Q: What does PET-OMAD-S+D3(BJ) (machine-learned potential) give for BaO18Pb2V6 [C2]?
A: The volume of the unit cell is 780.8 Å³ and the number of atoms in the cell is 54.